DFT results

| formula | symmetry | system | method | remark | net moment [μB/atom] |
|---|---|---|---|---|---|
| Ag₂B₄Ti₃ | P3̄m1, #164 | - | r2SCAN meta-GGA | - | 0.00 |
| CoCrFe₂ | I4̄m2, #119 | constrained to the CrFe₂Rh lattice | GGA-PBEsol | doubtful | 0.86 |